Computed values

Task: estimate the DFT (r2SCAN) result for Sc on Hf's site next to Ta on Hf's site in HfO2 (Pca21) (remark: some electrons of Sc_Hf–Ta_Hf(-6) may be the host's own; Sc_Hf–Ta_Hf(-6) may not be converged; some electrons of Ta_Hf(-5) may be the host's own; Ta_Hf(-5) may not be converged).
Answer: association energy (isolated defects minus complex) for Sc_Hf (q = -1) + Ta_Hf (q = -5) → (Sc_Hf–Ta_Hf) (q = -6) -0.64 eV

Q: What does hybrid DFT (HSE06) give for Ga on Sn's site next to Zn on Sn's site in rutile SnO2 (P42/mnm) (remark: the host may rearrange around Ga_Sn–Zn_Sn(-1))?
A: The association energy (isolated defects minus complex) for Fermi energy at mid-gap is 0.18 eV.

Q: What does DFT (r2SCAN) give for the zirconium-hafnium pair (Zr_In–Hf_In) in bixbyite In₂O₃ (No. 206)?
A: The association energy (isolated defects minus complex) for Hf_In (q = +1) + Zr_In (q = +1) → (Hf_In–Zr_In) (q = +2) is -0.28 eV.

Q: What does DFT (r2SCAN) give for the lithium-boron pair (Liᵢ–B_Ga) in ZB GaAs?
A: The association energy (isolated defects minus complex) for B_Ga (q = 0) + Liᵢ (q = +1) → (B_Ga–Liᵢ) (q = +1) is -0.09 eV.

Q: What does DFT (r2SCAN) give for S on N's site next to interstitial N in wurtzite GaN (P63mc) (remark: the host may rearrange around S_N–N_i(+2))?
A: The association energy (isolated defects minus complex) for S_N (q = +1) + Nᵢ (q = +1) → (S_N–Nᵢ) (q = +2) is -2.23 eV.

Task: estimate the hybrid DFT (HSE06) result for Te on As's site next to Te on As's site in CuAu-I ordered InGaAs2 (P-4m2) (an ordered alloy).
Answer: association energy (isolated defects minus complex) for Te_As (q = +1) + Te_As (q = +1) → (Te_As–Te_As) (q = +2) -0.26 eV

Q: What does hybrid DFT (HSE06) give for the nitrogen-magnesium pair (N_O–Mg_Al) in corundum (Al₂O₃) (remark: Mg_Al–N_O(+4) can rearrange into a lower defect; Mg_Al–N_O(+4) may not be converged)?
A: The association energy (isolated defects minus complex) for Mg_Al (q = +1) + N_O (q = +3) → (Mg_Al–N_O) (q = +4) is 1.87 eV.

Task: estimate the DFT (r2SCAN) result for Mg on Al's site next to S on N's site in wurtzite AlN (P63mc).
Answer: association energy (isolated defects minus complex) for Mg_Al (q = 0) + S_N (q = +1) → (Mg_Al–S_N) (q = +1) 0.33 eV and association energy (isolated defects minus complex) for Mg_Al (q = -1) + S_N (q = +1) → (Mg_Al–S_N) (q = 0) 0.75 eV

Q: What does DFT (r2SCAN) give for the carbon-boron pair (C_Si–B_Ge) in zinc-blende SiGe (No. 216) (ordered alloy structure) (remark: B_Ge–C_Si(-1) can rearrange into a lower defect; C_Si(0) can rearrange into a lower defect)?
A: The association energy (isolated defects minus complex) for B_Ge (q = -1) + C_Si (q = 0) → (B_Ge–C_Si) (q = -1) is -0.60 eV.

Task: estimate the DFT (r2SCAN) result for the nitrogen-titanium pair (Nᵢ–Ti_Si) in 4H-SiC (remark: Ti_Si–N_i can rearrange into a lower defect; N_i can rearrange into a lower defect).
Answer: association energy (isolated defects minus complex) for Ti_Si (q = 0) + Nᵢ (q = +2) → (Ti_Si–Nᵢ) (q = +2) 0.88 eV, association energy (isolated defects minus complex) for Ti_Si (q = 0) + Nᵢ (q = +1) → (Ti_Si–Nᵢ) (q = +1) 0.70 eV, association energy (isolated defects minus complex) for Ti_Si (q = 0) + Nᵢ (q = 0) → (Ti_Si–Nᵢ) (q = 0) 0.95 eV and association energy (isolated defects minus complex) for Ti_Si (q = 0) + Nᵢ (q = -1) → (Ti_Si–Nᵢ) (q = -1) 1.59 eV

Q: What does DFT (r2SCAN) give for the vacancy-sodium pair (v_Ca–Na_Ca) in CaF₂ (No. 225)?
A: The association energy (isolated defects minus complex) for Na_Ca (q = -1) + v_Ca (q = -1) → (Na_Ca–v_Ca) (q = -2) is -0.20 eV.

Q: What does DFT (r2SCAN) give for the vacancy-nitrogen pair (v_P–N_P) in cubic GaP (remark: N_P–v_P can rearrange into a lower defect; v_P can rearrange into a lower defect)?
A: The association energy (isolated defects minus complex) for N_P (q = 0) + v_P (q = +3) → (N_P–v_P) (q = +3) is 0.15 eV, the association energy (isolated defects minus complex) for N_P (q = 0) + v_P (q = +1) → (N_P–v_P) (q = +1) is 0.11 eV and the association energy (isolated defects minus complex) for N_P (q = 0) + v_P (q = -1) → (N_P–v_P) (q = -1) is 0.21 eV.

Task: estimate the DFT (r2SCAN) result for the vacancy-tellurium pair (v_Ga–Te_Sb) in zinc-blende GaSb (No. 216).
Answer: association energy (isolated defects minus complex) for Te_Sb (q = +1) + v_Ga (q = -3) → (Te_Sb–v_Ga) (q = -2) 1.06 eV

Task: estimate the hybrid DFT (HSE06) result for the yttrium-nitrogen pair (Y_Hf–N_O) in HfSiO₄ (No. 141).
Answer: association energy (isolated defects minus complex) for N_O (q = +1) + Y_Hf (q = -1) → (N_O–Y_Hf) (q = 0) 0.43 eV, association energy (isolated defects minus complex) for N_O (q = 0) + Y_Hf (q = -1) → (N_O–Y_Hf) (q = -1) -0.18 eV and association energy (isolated defects minus complex) for N_O (q = -1) + Y_Hf (q = -1) → (N_O–Y_Hf) (q = -2) -0.70 eV

Q: What does DFT (r2SCAN) give for the germanium-arsenic pair (Ge_Si–As_Si) in low quartz (SiO₂)?
A: The association energy (isolated defects minus complex) for As_Si (q = +1) + Ge_Si (q = 0) → (As_Si–Ge_Si) (q = +1) is 0.09 eV.

Task: estimate the hybrid DFT (HSE06) result for the vacancy-fluorine pair (v_N–F_O) in Si₂N₂O (No. 36) (remark: F_O–v_N(0) can rearrange into a lower defect; F_O–v_N can rearrange into a lower defect; v_N(0) can rearrange into a lower defect; v_N can rearrange into a lower defect).
Answer: association energy (isolated defects minus complex) for Fermi energy at mid-gap 1.52 eV

Task: estimate the hybrid DFT (HSE06) result for the tungsten-fluorine pair (W_Mo–F_S) in 2H-MoS₂.
Answer: association energy (isolated defects minus complex) for Fermi energy at the valence band edge -0.06 eV, association energy (isolated defects minus complex) for Fermi energy at mid-gap -0.02 eV, association energy (isolated defects minus complex) for Fermi energy at the conduction band edge -0.04 eV and association energy (isolated defects minus complex) for neutral pair from neutral constituents -0.02 eV

Q: What does hybrid DFT (HSE06) give for the vacancy-niobium pair (v_O–Nb_Zr) in monoclinic ZrO₂ (No. 14)?
A: The association energy (isolated defects minus complex) for Nb_Zr (q = -1) + v_O (q = -1) + e⁻ → (Nb_Zr–v_O) (q = -3) is 0.30 eV.

Task: estimate the DFT (r2SCAN) result for the oxygen-oxygen pair (Oᵢ–Oᵢ) in β-Si₃N₄ (remark: O_i–O_i can rearrange into a lower defect; the host may rearrange around O_i(-2)).
Answer: association energy (isolated defects minus complex) for Oᵢ (q = -2) + Oᵢ (q = 0) → (Oᵢ–Oᵢ) (q = -2) 1.57 eV

Q: What does DFT (r2SCAN) give for the silicon-silicon pair (Si_B–Si_As) in cubic BAs?
A: The association energy (isolated defects minus complex) for Si_As (q = -1) + Si_B (q = +1) → (Si_As–Si_B) (q = 0) is 0.69 eV.

Task: estimate the hybrid DFT (HSE06) result for the oxygen-arsenic pair (O_C–As_C) in C (No. 227).
Answer: association energy (isolated defects minus complex) for Fermi energy at the valence band edge -0.45 eV

Q: What does hybrid DFT (HSE06) give for the zinc-beryllium pair (Zn_In–Be_In) in zinc-blende InP?
A: The association energy (isolated defects minus complex) for Fermi energy at mid-gap is -0.32 eV and the association energy (isolated defects minus complex) for Fermi energy at the conduction band edge is -0.32 eV.

Task: estimate the hybrid DFT (HSE06) result for a tungsten–sulfur divacancy (v_W–v_S) in tungstenite (WS₂) (No. 194).
Answer: association energy (isolated defects minus complex) for Fermi energy at the valence band edge 2.24 eV and association energy (isolated defects minus complex) for neutral pair from neutral constituents 2.24 eV

Q: What does hybrid DFT (HSE06) give for the hydrogen-hydrogen pair (Hᵢ–Hᵢ) in rock-salt MgO?
A: The association energy (isolated defects minus complex) for Fermi energy at the valence band edge is -0.34 eV, the association energy (isolated defects minus complex) for Fermi energy at mid-gap is -0.34 eV, the association energy (isolated defects minus complex) for Fermi energy at the conduction band edge is -0.04 eV and the association energy (isolated defects minus complex) for neutral pair from neutral constituents is 3.74 eV.